- LaPtAl₂ in Cmcm: DFT-r2SCAN energy above hull 0.0 meV/atom, cohesive energy 5.22 eV/atom, states at Fermi level 0.41 per eV per atom, unenhanced Sommerfeld coefficient 3.84 mJ/(mol K²), density 7.53 g/cm³, formation energy with spin-orbit coupling -1.018 eV/atom
- Na₂Cu₂MnS₄ in C2/m: DFT-r2SCAN energy above hull 43 meV/atom, cohesive energy 3.60 eV/atom, states at Fermi level 0.44 per eV per atom, unenhanced Sommerfeld coefficient 9.27 mJ/(mol K²), density 3.68 g/cm³